Calculated properties

ZnNiPdCa₂ (#44) was studied in PBEsol+DMFT, where its electronic specific heat coefficient C_el/T equals 6.320 mJ/(mol K²).
Fe4STe3 (P4mm) (+3% biaxial strain in the (001) plane) was studied in PBEsol+DMFT, where its electronic specific heat coefficient C_el/T equals 60.752 mJ/(mol K²).
Within PBEsol+DMFT, ZnTa₂Ti₂ (#69) is found to have an electronic specific heat coefficient C_el/T of 17.700 mJ/(mol K²).
Zn₁₀PdNi (#44) was studied in PBEsol+DMFT, where its electronic specific heat coefficient C_el/T equals 8.60 mJ/(mol K²).
Within PBEsol+DMFT, Co3Sn2Pd2Ni (P-4m2) is found to have an electronic specific heat coefficient C_el/T of 128.56 mJ/(mol K²).
Within PBEsol+DMFT, WTiB₂ (#38) is found to have an electronic specific heat coefficient C_el/T of 1.856 mJ/(mol K²).
Within PBEsol+DMFT, the SnCoIrSc (110) surface (#216) (t_film = 6.7 Å) is found to have an electronic specific heat coefficient C_el/T of 14.360 mJ/(mol K²).
Rh₆Ru₂Cr (#12) was studied in PBEsol+DMFT, where its electronic specific heat coefficient C_el/T equals 29.547 mJ/(mol K²).